Computed values

With r2SCAN+rVV10, we obtain for C28H29ClCuN3O4 in P1 a 2p orbital population per N atom (occupied states) of 3.5, a normalized first moment of the occupied N 2p projected density of states about the VBM of -5.59 eV, a 1s orbital population per H atom (occupied states) of 0.7, a normalized first moment of the occupied H 1s projected density of states about the VBM of -6.36 eV, a 3d orbital population per Cu atom (occupied states) of 9.7 and a normalized first moment of the occupied Cu 3d projected density of states about the VBM of -1.05 eV.

Calculations on Li3Ni3IO8 in R-3m with r2SCAN+U yield a 3d orbital population per Ni atom (occupied states) of 8.2, a normalized first moment of the occupied Ni 3d projected density of states about the VBM of -3.10 eV, a 5p orbital population per I atom (occupied states) of 1.4, a normalized first moment of the occupied I 5p projected density of states about the VBM of -7.91 eV, a 2p orbital population per O atom (occupied states) of 5.1 and a normalized first moment of the occupied O 2p projected density of states about the VBM of -3.70 eV.

Calculations on La5Si3 in I4/mcm with r²SCAN yield a 5d orbital population per La atom (occupied states) of 2.2, a normalized first moment of the occupied La 5d projected density of states about EF of -1.77 eV, a 4f orbital population per La atom (occupied states) of 0.1, a normalized first moment of the occupied La 4f projected density of states about EF of -1.27 eV, a 3p orbital population per Si atom (occupied states) of 2.9 and a normalized first moment of the occupied Si 3p projected density of states about EF of -1.86 eV.

With r²SCAN, we obtain for Mn4As6S3 in R3m a 3p orbital population per S atom (occupied states) of 4.6 and a normalized first moment of the occupied S 3p projected density of states about EF of -3.62 eV.

Calculations on L10 MnGa with r²SCAN yield a 3d orbital population per Mn atom (occupied states) of 5.7, a normalized first moment of the occupied Mn 3d projected density of states about EF of -2.56 eV, a 4s orbital population per Ga atom (occupied states) of 1.1, a normalized first moment of the occupied Ga 4s projected density of states about EF of -7.23 eV, a 4p orbital population per Ga atom (occupied states) of 2.5 and a normalized first moment of the occupied Ga 4p projected density of states about EF of -3.85 eV.

With r²SCAN, we obtain for Y2Ga3Ge2 in C2/m a 4d orbital population per Y atom (occupied states) of 2.2, a normalized first moment of the occupied Y 4d projected density of states about EF of -2.53 eV, a 4s orbital population per Ga atom (occupied states) of 1.1, a normalized first moment of the occupied Ga 4s projected density of states about EF of -6.01 eV, a 4p orbital population per Ga atom (occupied states) of 1.9 and a normalized first moment of the occupied Ga 4p projected density of states about EF of -3.60 eV.

With r²SCAN, we obtain for CdRh2S4 in Fd-3m a 4d orbital population per Cd atom (occupied states) of 10, a normalized first moment of the occupied Cd 4d projected density of states about the VBM of -8.38 eV, a 4d orbital population per Rh atom (occupied states) of 7.8, a normalized first moment of the occupied Rh 4d projected density of states about the VBM of -2.40 eV, a 3p orbital population per S atom (occupied states) of 4.6 and a normalized first moment of the occupied S 3p projected density of states about the VBM of -3.41 eV.

With r²SCAN, we obtain for RhPdGaAl in P4mm a 4d orbital population per Rh atom (occupied states) of 8.5, a normalized first moment of the occupied Rh 4d projected density of states about EF of -3.30 eV, a 4d orbital population per Pd atom (occupied states) of 9.3, a normalized first moment of the occupied Pd 4d projected density of states about EF of -4.05 eV, a 4s orbital population per Ga atom (occupied states) of 1.0 and a normalized first moment of the occupied Ga 4s projected density of states about EF of -8.10 eV.

Calculations on Sr6Pd2O in P2_1/c with r²SCAN yield a 4d orbital population per Pd atom (occupied states) of 9.7, a normalized first moment of the occupied Pd 4d projected density of states about EF of -2.75 eV, a 2p orbital population per O atom (occupied states) of 5.4 and a normalized first moment of the occupied O 2p projected density of states about EF of -4.25 eV.

Calculations on C18H13ClN2O in P-1 with r2SCAN+rVV10 yield a 2p orbital population per C atom (occupied states) of 2.7, a normalized first moment of the occupied C 2p projected density of states about the VBM of -5.40 eV, a 1s orbital population per H atom (occupied states) of 0.6, a normalized first moment of the occupied H 1s projected density of states about the VBM of -6.55 eV, a 2p orbital population per O atom (occupied states) of 3.8 and a normalized first moment of the occupied O 2p projected density of states about the VBM of -6.15 eV.

With r²SCAN, we obtain for ScZr6In in P-6m2 a 5p orbital population per In atom (occupied states) of 2.5 and a normalized first moment of the occupied In 5p projected density of states about EF of -2.23 eV.

With r²SCAN, we obtain for ZrPtIn in P-62c a 5p orbital population per In atom (occupied states) of 2.4 and a normalized first moment of the occupied In 5p projected density of states about EF of -3.10 eV.

Calculations on Zr6FeTe2 in P-62m with r²SCAN yield a 5p orbital population per Te atom (occupied states) of 4.2 and a normalized first moment of the occupied Te 5p projected density of states about EF of -5.14 eV.

Calculations on HfMnGe in P-62m with r²SCAN yield a 4p orbital population per Ge atom (occupied states) of 3.3 and a normalized first moment of the occupied Ge 4p projected density of states about EF of -3.41 eV.

Calculations on HfRh3Zn2 in P-3m1 with r²SCAN yield a 5d orbital population per Hf atom (occupied states) of 2.9, a normalized first moment of the occupied Hf 5d projected density of states about EF of -3.32 eV, a 4d orbital population per Rh atom (occupied states) of 8.6, a normalized first moment of the occupied Rh 4d projected density of states about EF of -2.52 eV, a 3d orbital population per Zn atom (occupied states) of 10 and a normalized first moment of the occupied Zn 3d projected density of states about EF of -7.00 eV.

With r2SCAN+rVV10, we obtain for Sn3Bi2 in Immm a 6p orbital population per Bi atom (occupied states) of 3.1 and a normalized first moment of the occupied Bi 6p projected density of states about EF of -2.74 eV.

With r²SCAN, we obtain for ZrMn4As2 in P4_2/mnm a 4d orbital population per Zr atom (occupied states) of 3.3, a normalized first moment of the occupied Zr 4d projected density of states about EF of -2.63 eV, a 3d orbital population per Mn atom (occupied states) of 5.8, a normalized first moment of the occupied Mn 3d projected density of states about EF of -2.84 eV, a 4s orbital population per As atom (occupied states) of 1.6 and a normalized first moment of the occupied As 4s projected density of states about EF of -12.83 eV.

With r²SCAN, we obtain for Hf2ZrNi2 in P4/mbm a 5d orbital population per Hf atom (occupied states) of 3.1, a normalized first moment of the occupied Hf 5d projected density of states about EF of -2.22 eV, a 4d orbital population per Zr atom (occupied states) of 3.1, a normalized first moment of the occupied Zr 4d projected density of states about EF of -1.68 eV, a 3d orbital population per Ni atom (occupied states) of 8.8 and a normalized first moment of the occupied Ni 3d projected density of states about EF of -2.36 eV.

Calculations on K3Np(PO4)2 in P2_1/m with r2SCAN+U yield a 3p orbital population per K atom (occupied states) of 6.0, a normalized first moment of the occupied K 3p projected density of states about the VBM of -13.86 eV, a 6d orbital population per Np atom (occupied states) of 1.1, a normalized first moment of the occupied Np 6d projected density of states about the VBM of -5.67 eV, a 5f orbital population per Np atom (occupied states) of 4.2 and a normalized first moment of the occupied Np 5f projected density of states about the VBM of -0.14 eV.

With r²SCAN, we obtain for LiCe4Ge4 in Pnma a 5d orbital population per Ce atom (occupied states) of 2.1, a normalized first moment of the occupied Ce 5d projected density of states about EF of -2.12 eV, a 4f orbital population per Ce atom (occupied states) of 1.1, a normalized first moment of the occupied Ce 4f projected density of states about EF of -0.45 eV, a 4s orbital population per Ge atom (occupied states) of 1.4 and a normalized first moment of the occupied Ge 4s projected density of states about EF of -8.11 eV.

Calculations on Sc12Ni6Te in Im-3 with r²SCAN yield a 5p orbital population per Te atom (occupied states) of 4.7 and a normalized first moment of the occupied Te 5p projected density of states about EF of -4.81 eV.

With r²SCAN, we obtain for Mn(N2H4)(SO4) in Pccn a 3d orbital population per Mn atom (occupied states) of 5.2, a normalized first moment of the occupied Mn 3d projected density of states about the VBM of -2.03 eV, a 2p orbital population per N atom (occupied states) of 3.9, a normalized first moment of the occupied N 2p projected density of states about the VBM of -6.80 eV, a 1s orbital population per H atom (occupied states) of 0.4 and a normalized first moment of the occupied H 1s projected density of states about the VBM of -8.13 eV.

With r²SCAN, we obtain for Ga3Sn5F19 in I4cm a 4s orbital population per Ga atom (occupied states) of 0.4, a normalized first moment of the occupied Ga 4s projected density of states about the VBM of -7.49 eV, a 4p orbital population per Ga atom (occupied states) of 0.6, a normalized first moment of the occupied Ga 4p projected density of states about the VBM of -5.36 eV, a 5s orbital population per Sn atom (occupied states) of 1.8 and a normalized first moment of the occupied Sn 5s projected density of states about the VBM of -3.08 eV.

With r²SCAN, we obtain for AgGa2Al2 in R-3m a 3p orbital population per Al atom (occupied states) of 2.1 and a normalized first moment of the occupied Al 3p projected density of states about EF of -4.44 eV.

With r²SCAN, we obtain for Zr2Ti3Ga4 in P2_1/c a 4d orbital population per Zr atom (occupied states) of 3.0, a normalized first moment of the occupied Zr 4d projected density of states about EF of -1.61 eV, a 3d orbital population per Ti atom (occupied states) of 2.8, a normalized first moment of the occupied Ti 3d projected density of states about EF of -1.27 eV, a 4s orbital population per Ga atom (occupied states) of 1.1 and a normalized first moment of the occupied Ga 4s projected density of states about EF of -6.57 eV.

With r2SCAN+rVV10, we obtain for CrNb2Te6 in P-1 a 5p orbital population per Te atom (occupied states) of 4.2 and a normalized first moment of the occupied Te 5p projected density of states about EF of -2.79 eV.

With r²SCAN, we obtain for Sc2MoRh5B2 in P4/mbm a 3d orbital population per Sc atom (occupied states) of 1.7, a normalized first moment of the occupied Sc 3d projected density of states about EF of -3.05 eV, a 4d orbital population per Mo atom (occupied states) of 5.1, a normalized first moment of the occupied Mo 4d projected density of states about EF of -2.86 eV, a 4d orbital population per Rh atom (occupied states) of 8.2 and a normalized first moment of the occupied Rh 4d projected density of states about EF of -3.59 eV.

With r²SCAN, we obtain for Zr2NbC2 in C2/m a 4d orbital population per Zr atom (occupied states) of 2.8, a 4d orbital population per Nb atom (occupied states) of 4.0, a normalized first moment of the occupied Nb 4d projected density of states about EF of -2.40 eV, a 2p orbital population per C atom (occupied states) of 3.3 and a normalized first moment of the occupied C 2p projected density of states about EF of -3.24 eV.

With r2SCAN+U, we obtain for ZnPaMo2O8 in I-4 a 4d orbital population per Mo atom (occupied states) of 3.6, a normalized first moment of the occupied Mo 4d projected density of states about the VBM of -4.50 eV, a 2p orbital population per O atom (occupied states) of 4.8 and a normalized first moment of the occupied O 2p projected density of states about the VBM of -4.17 eV.

Calculations on CoMnCr4S8 in F-43m with r²SCAN yield a 3p orbital population per S atom (occupied states) of 4.8 and a normalized first moment of the occupied S 3p projected density of states about the VBM of -3.22 eV.

With r²SCAN, we obtain for TiPd5Zn4 in P4/mmm a 3d orbital population per Ti atom (occupied states) of 2.8, a normalized first moment of the occupied Ti 3d projected density of states about EF of -1.87 eV, a 4d orbital population per Pd atom (occupied states) of 9.5, a normalized first moment of the occupied Pd 4d projected density of states about EF of -3.46 eV, a 3d orbital population per Zn atom (occupied states) of 10 and a normalized first moment of the occupied Zn 3d projected density of states about EF of -7.51 eV.

With r²SCAN, we obtain for HfIrPt2 in P4/mmm a 5d orbital population per Hf atom (occupied states) of 3.0, a normalized first moment of the occupied Hf 5d projected density of states about EF of -3.78 eV, a 5d orbital population per Ir atom (occupied states) of 8.0, a normalized first moment of the occupied Ir 5d projected density of states about EF of -2.91 eV, a 5d orbital population per Pt atom (occupied states) of 8.9 and a normalized first moment of the occupied Pt 5d projected density of states about EF of -3.97 eV.